Computed values

According to HSE06, VPt2Ni2 (space group C2/m) has a D(E) averaged from about 0.2 eV below to about 0.2 eV above E_F of 0.693 states/eV per atom.
At the r2SCAN+rVV10 shifted to the HSE06 gap level, the magnesium indium sulfide Mg2In2S5 (space group R3m) shows a theoretical absorption onset energy minus bandgap of 0.35 eV, a direct absorption edge (α = 10 μm⁻¹) of 2.80 eV, a direct contribution to the absorption coefficient at 589 nm of 0.43 per μm and a theoretical maximum power conversion efficiency of a 0.5 μm thick solar cell from direct absorption of 16.0 %.
At the r2SCAN+U shifted to the HSE06 gap level, the actinium iron gallium oxide Ac3FeGa2O9 (space group P-3m1) shows a direct absorption edge (α = 1 μm⁻¹) of 4.05 eV, a theoretical absorption onset energy minus bandgap of 0.59 eV, a direct absorption edge (α = 10 μm⁻¹) of 4.58 eV, a direct contribution to the absorption coefficient at 589 nm of 0.00 per μm and a theoretical maximum power conversion efficiency of a 0.5 μm thick solar cell from direct absorption of 0.1 %.
At the r2SCAN with HSE06 band edges level, P at the Ge position (P_Ge) in calcium germanide Ca3Ge4 (space group P6_3/m) (2d position, fractional coordinates 2/3, 1/3, 0.25) shows an E(+1/0) - E_VBM of 0.55 eV and an E_CBM - E(+1/0) of 0.15 eV.
At the r2SCAN+rVV10 level, Fm-3m LaSe(100) on Fddd Sc2S3(001) shows a shortest nearest-neighbor distance across the interface of 2.76 angstrom and an interface dipole of -2.03 eV.
According to r2SCAN with HSE06 band edges, an O vacancy (V_O) in antipolar orthorhombic ZrO2 (Wyckoff 8c, x = 0.13, y = 0.71, z = 0.37, in the chemical potential limit that most favors the defect) (remark: further charges may be stable) has a formation energy in the +2 charge state with the Fermi level at the valence band maximum of -6.60 eV, a formation energy in the +1 charge state with the Fermi level at the valence band maximum of -2.95 eV and a formation energy in the 0 charge state with the Fermi level at the valence band maximum of 1.19 eV.
At the r2SCAN+rVV10 level, Y8Sn3SbTe4 (space group R-3m) shows a Fermi-level density of states of 0.19 per eV per atom.
According to TASK, LiGaAl2O5 (space group Ima2) has a theoretical band-gap energy of 5.58 eV.